HSE06+D3 gives K2Sb4S7 (C2/c) a cell volume V (Z = 4) of 1316 Å³.

r2SCAN+D4 predicts that Sb3AsS6 (Pmc2_1) has a unit-cell volume of 485.0 Å³ and a number of atoms in the cell of 20.

DFT (PBEsol) predicts that SnAl2O5 (Cmcm) has a cell volume V (Z = 4) of 353.7 Å³.

HSE06 hybrid DFT predicts that Cd6InSb (I4/mmm) has a volume of the conventional unit cell of 388.2 Å³ and a number of formula units Z of 2.

r2SCAN meta-GGA gives CuSrBaGeSi2 (Fmmm) a unit cell volume of 1175 Å³, a number of atoms in the cell of 48 and a volume per atom of 24.47 Å³.

DFT (PBEsol) gives AlB3Sb2As2 (Cm) a unit-cell volume (16 atoms) of 286.1 Å³.

r2SCAN meta-GGA predicts that α-PbCsI3 (Pm-3m) has a unit-cell volume of 254.5 Å³ and a number of formula units Z of 1.

r2SCAN meta-GGA predicts that In4Ir4Gd16O (F-43m) has a unit cell volume (100 atoms) of 2588 Å³.

r2SCAN+rVV10 gives La3SbP2 (Immm) a unit cell volume (12 atoms) of 360.2 Å³.

revTPSS predicts that Al2Ir3Ta (P4/mmm) has a volume of the unit cell of 84.64 Å³ and a number of formula units Z of 1.

CAM-B3LYP predicts that SrGeN2O8 (C2/m) has a conventional cell volume (Z = 2) of 256.0 Å³ and a volume per atom of 10.67 Å³.

DFT (PBE) gives GaIn2P3 (I-4m2) a conventional cell volume of 296.0 Å³ and a number of atoms in the cell of 12.

r2SCAN+rVV10 gives Sn2Mg2Ba (P4/nmm) a unit cell volume of 288.5 Å³, a number of atoms in the cell of 10 and a volume per atom of 28.85 Å³.

MACE-MPA-0 (machine-learned potential) predicts that CuZn3O4 (Cm) has a unit cell volume of 197.0 Å³ and a number of formula units Z of 2.

r2SCAN meta-GGA predicts that Bi2S3O10 (C2/c) has a conventional cell volume of 832.0 Å³, a number of formula units Z of 4 and a volume per atom of 13.87 Å³.

r2SCAN+rVV10 gives AlTlS2 (C2/c) a volume of the conventional unit cell of 1569 Å³, a number of formula units Z of 16 and a volume per atom of 24.51 Å³.